Simulation summary

crystal & symmetry & system & functional & remark & result \\
\hline
K3TlF4 & Pm-3m & - & r2SCAN+D3(BJ)-ATM & - & E_f -2.68 eV/atom \\
CrB-type YGe & - & - & r²SCAN & - & 1D u_rms(Y) at 0 K 0.038 Å; 1D u_rms(Ge) at 0 K 0.042 Å \\
Cr2Ti4O11 & P-1 & - & r2SCAN+U shifted to the HSE06 gap & - & refractive index extrapolated to infinite wavelength 2.36; optical permittivity ε_opt 5.59; index of refraction n for 589 nm light 2.48; long-wavelength refractive-index anisotropy 0.139; 589 nm birefringence 0.152; νd 15 \\
ZnGeN2(010) surface & P21/c & terminated by ZnGeN2 over ZnGeN2 & r²SCAN & - & γ_surf 1.48 J/m² \\
YTi & Pbcm & - & r2SCAN with spin–orbit coupling & - & μ_orb of Ti (spins ∥ b) -0.012 Bohr magnetons \\
thiospinel CoRh2S4 & Fd-3m & V_Co[0] center, Co-rich conditions & r²SCAN & - & defect formation energy (no ionic relaxation) 1.94 eV \\
Tb2SnS5 & Pbam & holes & r2SCAN with spin–orbit coupling & The undoped crystal's own electrons and holes change the coefficient by 10 μV/K or more up to 10¹⁹ per cm³ at 600 K and up to 10²⁰ at 900 K, and the second set's often at heavier doping and lower temperature too. Those values, of which some even have their sign reversed, hang on the gap, and on giving electrons and holes the same relaxation time. r2SCAN usually makes a gap too narrow. In the DFT code and without spin-orbit coupling, HSE06 gives these bands a gap of 0.93 eV & S at carrier concentration 1e+18 cm⁻³ and T = 900 K -233 uV/K; S at carrier concentration 1e+19 cm⁻³ and T = 900 K -55 uV/K; S at carrier concentration 1e+20 cm⁻³ and T = 900 K 314 uV/K; S at carrier concentration 1e+21 cm⁻³ and T = 900 K 155 uV/K \\
CaAgPtGe2 & I-4m2 & - & PET-OMAD-S (machine-learned potential) & - & frequency of the lowest Γ-point optical mode (negative values denote imaginary frequencies) 55.72 cm^-1 \\